Calculated properties

rutile VO2 [P42/mnm], -0.75% biaxial strain in the (110) plane
functional: DFT (PBEsol)
frequency of the lowest Γ-point optical mode (negative values denote imaginary frequencies): -224.8 cm⁻¹